Calculated properties

compound, space group, theory, volume of the conventional unit cell (8 atoms) [Å³]
monoclinic ZrWMo₂N₄, P2/m, PBEsol, 82.73